Formula; Space group; System; Method; Net moment [μB/atom]
CoAuAl2; Fm-3m, #225; at the lattice parameters of CoCuAl2; DFT-PBEsol; 0.00